First-principles data

* LiHF₂ (R-3m): r2SCAN unit-cell volume (hexagonal axes, Z = 3) 99.35 Å³
* ZrCl4 (P2/c): MACE-MPA-0+D3(BJ) (machine-learned potential) volume of the conventional unit cell (Z = 2) 284.3 Å³, volume per atom 28.43 Å³
* SrGa₂Se₂Te₂ (Cccm): PBEsol unit cell volume (28 atoms) 820.0 Å³, volume per atom 29.29 Å³
* RbSc₃Zr₂N₆ (P-3m1): r2SCAN cell volume (Z = 1) 156.8 Å³
* ε-InSe: PBE+D3(BJ) unit-cell volume (8 atoms) 234.4 Å³
* ordered Hf₀.₇₅Zr₀.₂₅O₂ (P2/m): r2SCAN volume of the unit cell (12 atoms) 150.2 Å³
* PdTaBO₆ (P2/m): r2SCAN unit cell volume 735.8 Å³, number of formula units Z 8
* PbSnO₃ (R-3): SevenNet-0 (machine-learned potential) volume of the unit cell (hexagonal axes) 559.8 Å³, number of formula units Z 6
* K2PdBr4 (I4/mmm): PW91 volume of the conventional unit cell 458.5 Å³, number of atoms in the cell 14
* hexagonal diamond Si: r2SCAN volume of the conventional unit cell 80.46 Å³, number of atoms in the cell 4
* NbCo₃Si₂ (P4/mmm): SevenNet-0 (machine-learned potential) unit-cell volume (Z = 1) 72.52 Å³, volume per atom 12.09 Å³
* HfZr₂N₄ (Cmcm): r²SCAN+rVV10 volume of the unit cell (Z = 4) 338.0 Å³, volume per atom 12.07 Å³
* MgCu2-type SrAl₂ (Fd-3m): SevenNet-l3i5 (machine-learned potential) unit-cell volume 568.7 Å³, number of atoms in the cell 24
* AgSO₄ (I-4): HSE06 conventional cell volume (12 atoms) 172.9 Å³
* Li₇Nb₁₂O₂₄ (P-1): PBEsol conventional cell volume 463.2 Å³, number of atoms in the cell 43, volume per atom 10.77 Å³
* InBN₂ (P3m1): PW91 cell volume 43.54 Å³, number of formula units Z 1
* Pd₅Si₂F₂ (P2₁): r2SCAN unit cell volume 285.1 Å³, number of formula units Z 2, volume per atom 15.84 Å³
* InGa₂Al₃As₂P₄ (P1): PBEsol unit cell volume (12 atoms) 262.1 Å³
* rutile-type ZrO2 (P42/mnm): LDA unit cell volume 73.71 Å³, number of formula units Z 2
* double perovskite LiBa₂ReO₆: r2SCAN unit cell volume 536.0 Å³, number of formula units Z 4
* AgGaTe2 (I-42d): PBE unit cell volume 506.0 Å³, number of formula units Z 4
* Ba2MnS3 (Pnma): r2SCAN unit cell volume (Z = 4) 656.2 Å³
* Tl3AlF6 (R-3): r2SCAN volume of the unit cell (hexagonal axes, 30 atoms) 516.0 Å³
* ScBAs₂ (P3m1): r2SCAN unit cell volume 73.12 Å³, number of formula units Z 1
* Sc₂AgZn (Pmma): PBEsol unit cell volume (8 atoms) 149.5 Å³
* ordered Ca₀.₅Sr₀.₅NbO₃ (Pmm2): MACE-MPA-0 (machine-learned potential) unit cell volume (10 atoms) 134.7 Å³, volume per atom 13.47 Å³
* Zr₅Si₂O₄S₄ (I4/mmm): PBE volume of the conventional unit cell 440.7 Å³, number of atoms in the cell 30
* niccolite (NiAs): PBE volume of the conventional unit cell 58.18 Å³, number of atoms in the cell 4
* Rb₄NiCr₂O₆ (C2/m): PBE+U unit cell volume (26 atoms) 515.3 Å³
* tavorite Fe(SO₄)F (P-1): r²SCAN+U volume of the unit cell 170.4 Å³, number of atoms in the cell 14
* Sr2AgAs (Fm-3m): r2SCAN volume of the unit cell (Z = 4) 449.9 Å³
* Ru₇Co (P4/mmm): SevenNet-l3i5 (machine-learned potential) unit cell volume (8 atoms) 108.9 Å³, volume per atom 13.61 Å³